First-principles data

We ran HISS on Zr2AuAl2 in P4/mbm and found that its computed band-gap energy is 0.00 eV.
When the (10-11) facet of beryllium (Be) in P63/mmc (terminated by Be over Be) is calculated with r2SCAN meta-GGA, the change in distance of the outermost Be atoms from the slab midplane on relaxation is -0.04 Å.
We ran r2SCAN+rVV10 on La8InBi5 in I-4 and found that its elastic shear modulus is 25.6 GPa, its Young's modulus E is 65.9 GPa, its Poisson's ratio is 0.29, its mass density is 7.89 g/cm3, its bulk modulus B is 51.5 GPa and its universal anisotropy factor AU is 0.24.
We ran r2SCAN+rVV10 on LiInTeSe in I212121 and found that its mean atomic volume is 29.1 Å3/atom.
We ran r2SCAN meta-GGA on V2CrS6 in P-31m and found that its DOS within ~0.4 eV of EF is 0.498 states/eV per atom, its spin polarisation of the electronic states near the Fermi level is 82.43 % and its largest single-site spin moment (m_max) is 2.602 μB.
We ran BLYP on Ca3AlAsO3 in P63/mmc and found that its average electron effective mass is 0.17 m0.
When Ag5Au in P4/mmm is calculated with r2SCAN meta-GGA, the Ag 4d PDOS at EF (states/eV/Ag atom) is 0.039 and the Au 5d PDOS at EF (states/eV/Au atom) is 0.083.
When a neutral Si vacancy in CaZnSi in P63/mmc (54-atom cell) is calculated with r2SCAN+D3(BJ), the DOS within ~0.4 eV of EF is 0.295 states/eV per atom.
We ran r2SCAN+rVV10 on R-3m Sb2Te3(0001) on P-3m1 Ge2Sb2Te5(0001) and found that its ideal work of separation is 0.34 J/m^2, its closest atomic contact across the interface is 3.89 Å and its interfacial dipole is 0.02 eV.
When Y2Rh3Ga in R-3m is calculated with r2SCAN meta-GGA, the interband imaginary permittivity ε″ at 3 eV is 12 and the interband imaginary permittivity ε″ at 5 eV is 6.8.
When the point defect C_{As} in LiBaAs in P-6m2 is calculated with r2SCAN+rVV10 with HSE06 band edges, the zero-phonon transition energy for hole capture by the q = -1 defect is 0.89 eV, the Franck-Condon shift dFC for capture of a hole by a center of charge -1 is 0.32 eV, the mean phonon energy of the q → q + 1 hole-capture transition with q = -1 is 26 meV, the lower limit on the Huang–Rhys factor for hole capture by a center of charge -1 is 12.3, the classical energy barrier for hole capture by multiphonon emission at charge -1 is 0.24 eV and the free-to-bound emission peak (radiative hole capture, initial q = -1) is 0.56 eV.
When Tl2Pt3SnS6 in P-3m1 is calculated with r2SCAN meta-GGA, the ab-plane hole mass is 2.6 m0 and the c-axis hole mass mh,c is 1.0 m0.
When PbIn2Cl4 in Pbam is calculated with r2SCAN+rVV10 shifted to the HSE06 gap, the refractive index in the long-wavelength limit is 2.14, the clamped-ion dielectric permittivity ε(∞) is 4.57, the n at 589 nm is 2.26, the long-wavelength refractive-index anisotropy is 0.051, the optical anisotropy Δn (589 nm) is 0.081 and the Abbe value is 11.
We ran r2SCAN+U on MgCdMnCl6 in P42nm and found that its avg. Bader charge (Mg) is 1.75 e, its avg. Bader charge (Cd) is 1.25 e, its avg. Bader charge (Mn) is 1.48 e and its avg. Bader charge (Cl) is -0.75 e.
When the (010) surface of Sc5GeSe5 in C2/m is calculated with r2SCAN meta-GGA, the r2SCAN molecular adsorption energy of NH3 is -1.11 eV.
When Mg2Rh2Ge in C2/m is calculated with PET-OMat-S (machine-learned potential), the mean atomic volume is 17.3 Å3/atom.
We ran HSE06 + spin-orbit coupling on electrons in Ba2ZnF6 in I4/mmm and found that its S (600 K, doping 1e+18 cm⁻³) is -511 μV K⁻¹, its S (600 K, doping 1e+19 cm⁻³) is -315 μV K⁻¹ and its S (600 K, doping 1e+20 cm⁻³) is -137 μV K⁻¹.
We ran r2SCAN meta-GGA on Ca3Al2Sn4 in C2/m and found that its spectral reflectance R(λ) at 450 nm is 57 %, its spectral reflectance R(λ) at 550 nm is 54 %, its spectral reflectance R(λ) at 633 nm is 53 % and its spectral reflectance R(λ) at 650 nm is 53 %.
We ran r2SCAN+rVV10 shifted to the HSE06 gap on Cs2TaI4Br2 in C2/m and found that its computed absorption onset relative to the band gap is 1.14 eV, its direct absorption edge (α = 10 μm⁻¹) is 2.52 eV, its direct-transition absorption coefficient α(589 nm) is 0.20 per μm and its theoretical maximum power conversion efficiency of a 0.5 μm thick solar cell from direct absorption is 7.3 %.
When Mg2Ga9Sn in P4/mmm is calculated with r2SCAN meta-GGA, the N(EF) is 0.35 per eV per atom.
When Cu2Au3Zn4 in C2/m is calculated with r2SCAN meta-GGA, the ρ × λ (worst axis) is 10.1 ×10⁻¹⁶ Ω m².
When the point defect O_{i} in lanthanum pyrosilicate (La2Si2O7) in C2/m is calculated with DD-RSH-CAM, the charge-state transition level (−/2−) referenced to the VBM is 4.67 eV and the charge-state transition level (−/2−) under the CBM is 3.46 eV.
We ran r2SCAN meta-GGA on Cu5GaGe in Cmcm and found that its ⟨V_Bader⟩(Cu) is 12.4 Å^3, its ⟨V_Bader⟩(Ga) is 13.6 Å^3 and its ⟨V_Bader⟩(Ge) is 16.2 Å^3.
We ran r2SCAN meta-GGA on AgZn7 in Fm-3m and found that its N(EF) is 0.31 per eV per atom.